Calculated properties

F on O's site in MgNb2O6 (space group Pbcn) (site 8d at 0.08 0.12 0.59, in the growth that favours it most) was studied in r2SCAN with HSE06 band edges, where its formation energy with Fermi level at valence band top (charge +1) equals -3.14 eV and its formation energy with Fermi level at valence band top (charge -1) equals 5.01 eV.
Within r2SCAN with HSE06 band edges, Er vacancy in NaErS2 (space group R-3m) (in the growth that favours it most) (remark: further charges may be stable) is found to have a formation energy with Fermi level at valence band top (charge -3) of 6.81 eV.
Within r2SCAN+rVV10 with HSE06 band edges, selenium-site chlorine in 2H-WSe2 (at the allowed chemical potentials that minimize its formation energy) is found to have a formation energy with Fermi level at valence band top (charge +1) of 0.50 eV and a formation energy with Fermi level at valence band top (charge 0) of 1.71 eV.
Gallium-site nickel in AgGa2AsSe2 (space group #119) (at the allowed chemical potentials that minimize its formation energy) was studied in r2SCAN+rVV10 with HSE06 band edges, where its formation energy with Fermi level at valence band top (charge +1) equals 2.07 eV, its formation energy with Fermi level at valence band top (charge 0) equals 1.36 eV, its formation energy with Fermi level at valence band top (charge -1) equals 1.73 eV and its formation energy with Fermi level at valence band top (charge -2) equals 3.09 eV.
Ca on Y's site in spinel Y2MgS4 (space group Fd-3m) (in the growth that favours it most) was studied in r2SCAN with HSE06 band edges (remark: further charges may be stable), where its formation energy with Fermi level at valence band top (charge +1) equals 1.79 eV, its formation energy with Fermi level at valence band top (charge 0) equals 1.61 eV and its formation energy with Fermi level at valence band top (charge -1) equals 2.11 eV.
The mercury self-interstitial in ordered Hg0.25Cd0.75Cl2 (space group #166) (reservoirs: phases into which the host would decompose) was studied in r2SCAN+rVV10 with HSE06 band edges (remark: further charges may be stable), where its formation energy with Fermi level at valence band top (charge +2) equals -2.59 eV, its formation energy with Fermi level at valence band top (charge +1) equals -0.35 eV and its formation energy with Fermi level at valence band top (charge 0) equals 2.04 eV.
Within r2SCAN with HSE06 band edges, selenium-site bromine in RuMo2Se4 (space group #2) (Wyckoff position 2i (0.28, 0.79, 0.78), at the chemical potential limit that most favours the defect) is found to have a formation energy with Fermi level at valence band top (charge +1) of -0.03 eV and a formation energy with Fermi level at valence band top (charge 0) of 0.85 eV.
N on O's site in monoclinic GaAlO3 (space group C2/m) (site 4i at 0.5 0 0.24, in the growth that favours it most) was studied in r2SCAN with HSE06 band edges, where its formation energy with Fermi level at valence band top (charge +1) equals 0.92 eV, its formation energy with Fermi level at valence band top (charge 0) equals 2.19 eV and its formation energy with Fermi level at valence band top (charge -1) equals 5.33 eV.
A missing lead atom in laurionite-type Pb(OH)I (reservoirs: phases into which the host would decompose) was studied in r2SCAN with HSE06 band edges, where its formation energy with Fermi level at valence band top (charge +2) equals 2.39 eV, its formation energy with Fermi level at valence band top (charge +1) equals 3.05 eV, its formation energy with Fermi level at valence band top (charge 0) equals 3.28 eV, its formation energy with Fermi level at valence band top (charge -1) equals 3.86 eV and its formation energy with Fermi level at valence band top (charge -2) equals 4.68 eV.
The oxygen self-interstitial in 3R-AgScO2 (reservoirs: phases into which the host would decompose) was studied in r2SCAN with HSE06 band edges, where its formation energy with Fermi level at valence band top (charge -1) equals 3.67 eV and its formation energy with Fermi level at valence band top (charge -2) equals 6.12 eV.
A missing boron atom in h-BN (space group #194) (at the allowed chemical potentials that minimize its formation energy) was studied in r2SCAN+rVV10 with HSE06 band edges (remark: The perfect crystal gains by a distortion that a defect or a carrier set off in another calculation, so it is probably unstable at 0 K, and these numbers are for the undistorted form), where its formation energy with Fermi level at valence band top (charge +3) equals 7.13 eV, its formation energy with Fermi level at valence band top (charge +2) equals 6.76 eV, its formation energy with Fermi level at valence band top (charge +1) equals 6.95 eV, its formation energy with Fermi level at valence band top (charge 0) equals 8.33 eV, its formation energy with Fermi level at valence band top (charge -1) equals 9.95 eV and its formation energy with Fermi level at valence band top (charge -2) equals 14.37 eV.
A missing silicon atom in ZnGa2SiAs4 (space group #121) (at the allowed chemical potentials that minimize its formation energy) was studied in r2SCAN with HSE06 band edges, where its formation energy with Fermi level at valence band top (charge -4) equals 7.02 eV.
Tellurium-site fluorine in BaAl2Te4 (space group #125) (at the allowed chemical potentials that minimize its formation energy) was studied in r2SCAN+rVV10 with HSE06 band edges, where its formation energy with Fermi level at valence band top (charge +1) equals 0.28 eV, its formation energy with Fermi level at valence band top (charge 0) equals 2.08 eV and its formation energy with Fermi level at valence band top (charge -1) equals 4.20 eV.
Within r2SCAN with HSE06 band edges, oxygen-site nitrogen in brannerite-type ZnV2O6 (Wyckoff position 4i (0.31, 0, 0.43), at the chemical potential limit that most favours the defect) (remark: further charges may be stable) is found to have a formation energy with Fermi level at valence band top (charge +3) of -0.93 eV, a formation energy with Fermi level at valence band top (charge +2) of 0.36 eV, a formation energy with Fermi level at valence band top (charge +1) of 2.16 eV, a formation energy with Fermi level at valence band top (charge 0) of 4.74 eV and a formation energy with Fermi level at valence band top (charge -1) of 6.08 eV.
Ni on Rh's site in HgRh2Se4 (space group Fd-3m) (in the growth that favours it most) was studied in r2SCAN with HSE06 band edges, where its formation energy with Fermi level at valence band top (charge -1) equals 0.88 eV.
Zinc-site gadolinium in Cs3ZnH5 (space group #140) (reservoirs: phases into which the host would decompose) was studied in r2SCAN with HSE06 band edges, where its formation energy with Fermi level at valence band top (charge +1) equals 0.44 eV, its formation energy with Fermi level at valence band top (charge 0) equals 2.45 eV, its formation energy with Fermi level at valence band top (charge -1) equals 5.66 eV and its formation energy with Fermi level at valence band top (charge -2) equals 9.65 eV.